Computed values

At the r2SCAN+D3(BJ) level, Hf2NbS3Te3 in P3m1 (-3% biaxial strain in the (0001) plane, other dimensions held) shows a calculated electronic band gap of 0.00 eV.

According to HSE03, LiMgLaPd₂ in #22 has a calculated electronic band gap of 0.00 eV.

At the HSE level, La₃Au in #123 shows a calculated electronic band gap of 0.00 eV.

According to HSE, ZnAlPS in #160 has a calculated electronic band gap of 2.98 eV.